Q: What does r²SCAN+rVV10 give for Rb2PoI6 (space group I4/m)?
A: The unit cell volume is 786.8 Å³ and the number of formula units Z is 2.

Task: estimate the r²SCAN+rVV10 result for BiRhRuO6 (space group P21/m).
Answer: unit cell volume (36 atoms) 421.2 Å³ and volume per atom 11.70 Å³